Simulation summary

Sr<sub>2</sub>YSbO<sub>6</sub> (space group R-3, #148); hybrid DFT (HSE06); high-frequency dielectric constant 3.56; refractive index (RI) 1.89; birefringence δ 0.023; reflectance R (hν < E<sub>g</sub>) 0.094; α<sub>e</sub> 15.5 Å³ per formula unit
silver molybdate (space group Fd-3m, #227); hybrid DFT (HSE06); high-frequency dielectric constant 4.31; refractive index (RI) 2.08; birefringence δ 0.000; reflectance R (hν < E<sub>g</sub>) 0.122; α<sub>e</sub> 12.6 Å³ per formula unit